Simulation summary

Task: estimate the r²SCAN result for Se substituting for O (site 3 of 3) in La3SnO3 in P-1 (1 in 12).
Answer: lattice constant a 4.018 Å, lattice constant b 7.482 Å, lattice constant c 11.54 Å, mean distance from the doped site to its 4 nearest neighbours 2.904 Å and change in volume per atom 3.620 %